DFT results

tetragonal MgPd9Bi2 (P4/mmm); DFT-r2SCAN; real part ε_1 of the complex permittivity for 633 nm light -3.1; optical dielectric constant (imaginary part, 633 nm) 36
triclinic C10H10F6N2PPd (P-1); r2SCAN+rVV10; V_zz at the P nucleus 0.73 ×10²¹ V/m²; quadrupole asymmetry parameter for phosphorus 0.52
cubic MnCoIrSi (F-43m); DFT-r2SCAN; K_0 241 GPa
ZnNbF6 (P312); DFT-PBEsol; atomic volume 12.9 Å3/atom
monoclinic Ga2Ge2O7 (P2_1/c); DFT-r2SCAN; atomic volume 11.9 Å3/atom
LaYSe3 (Pmmn); r2SCAN+rVV10; effective mass of electrons 0.42 mₑ
monoclinic RbLiSnCl4 (P2_1/m); DFT-HSE06; computed band-gap energy 4.42 eV
rhombohedral CaMg2Zn2In2 (R-3m); DFT-r2SCAN; bare intraband plasma frequency ħω_p 4.39 eV; lowest of the three principal unscreened plasma energies 3.59 eV; lowest plasmon energy 11.34 eV; plasmonic quality factor −ε_1/ε_2 at 633 nm 0.17; solar absorptance α_s (opaque) 38 %; T_vis of a 10 nm film 17 %